* MgHfCoRh (P4mm, no. 99): DFT (r2SCAN) resistivity times mean free path along worst axis 65.3 ×10⁻¹⁶ Ω m²
* TiVWCr (F4̄3m, no. 216): DFT (r2SCAN) permittivity at 633 nm (ε1) 6.9, permittivity at 633 nm (ε2) 23
* Ta₉VO₂₅ (I4̄, no. 82): DFT (r2SCAN) (remark: signs depend on the cell's orientation) Pockels coefficient (r51) 0.63 pm/V, Pockels coefficient (r63) 0.33 pm/V, Pockels coefficient (r13) 0.17 pm/V, Pockels coefficient (r41) 0.06 pm/V
* ScMgAuGa (F-43m): DFT (r2SCAN) (remark: metallic, and in good metals electrons carry most of the heat) bulk over shear modulus 2.57, longitudinal sound speed 4.23 km/s, transverse sound speed 2.14 km/s, mean sound speed 2.40 km/s, Debye temperature 272 K, minimum lattice thermal conductivity 0.68 W/(m K)
* Ag₂InGaO₄ (P3̄m1, no. 164), gallium vacancy defect: r2SCAN with HSE06 band edges (remark: further charges may be stable) zero phonon line (electron capture at charge -2) 0.47 eV, relaxation energy (electron capture at charge -2) 0.43 eV, mean phonon energy (electron capture at charge -2) 47 meV, lower bound on the Huang Rhys factor (electron capture at charge -2) 9.2, classical barrier to nonradiative capture (electron capture at charge -2) 0.00 eV
* TiMn₄Pt₁₅ (P4/mmm, no. 123): DFT (r2SCAN) site moments (Ti) -0.04 μB
* CoNi₂B (Cmcm, no. 63), (110)-oriented surface, 5.2 Å slab: MACE-MPA-0 (machine-learned potential) surface energy 2.61 J/m²
* WMoS₄ (Pm, no. 6), neutral sulfur vacancy defect, S-rich conditions: HSE06+D3 defect formation energy 3.37 eV